Simulation summary

According to r²SCAN, ordered Na1.5Li0.5ZrSe3 [C2/m, #12] has a shear elastic modulus of 26.7 GPa, a Young's modulus E of 65.8 GPa, a Poisson's ratio (μ) of 0.23, a mass density of 4.37 g/cm³, a B of 40.6 GPa and a Ranganathan–Ostoja-Starzewski anisotropy index of 0.18.
According to r²SCAN+rVV10, Y2Sb [I4/mmm, #139] has a shear elastic modulus of 38.7 GPa, a Young's modulus E of 96.3 GPa, a Poisson's ratio (μ) of 0.24, a mass density of 5.95 g/cm³, a B of 61.7 GPa and a Ranganathan–Ostoja-Starzewski anisotropy index of 0.32.
According to r²SCAN+rVV10, Sn2SiS4 [P2_1, #4] has a shear elastic modulus of 11 GPa and a Young's modulus E of 29 GPa.
According to r²SCAN, MgScGaS4 [Pnma, #62] has a shear elastic modulus of 33.3 GPa, a Young's modulus E of 85.2 GPa, a Poisson's ratio (μ) of 0.28, a mass density of 3.04 g/cm³, a B of 63.8 GPa and a Ranganathan–Ostoja-Starzewski anisotropy index of 0.19.
At the r²SCAN level, Ca6Mg19Al4 [F-43m, #216] shows a shear elastic modulus of 25 GPa and a Young's modulus E of 62 GPa.
At the r²SCAN+U level, GdCrTeO6 [P-31c, #163] shows a shear elastic modulus of 74.6 GPa, a Young's modulus E of 193 GPa, a Poisson's ratio (μ) of 0.30, a mass density of 6.35 g/cm³, a B of 154 GPa and a Ranganathan–Ostoja-Starzewski anisotropy index of 0.52.
According to r²SCAN+rVV10, ordered HgIn0.25Ga1.75O4 [R-3m, #166] has a shear elastic modulus of 49 GPa and a Young's modulus E of 136 GPa.
At the r²SCAN level, Sr2Ca(AsO4)2 [R-3m] shows a shear elastic modulus of 43.7 GPa, a Young's modulus E of 114 GPa, a Poisson's ratio (μ) of 0.30, a mass density of 4.65 g/cm³, a B of 94.7 GPa and a Ranganathan–Ostoja-Starzewski anisotropy index of 0.43.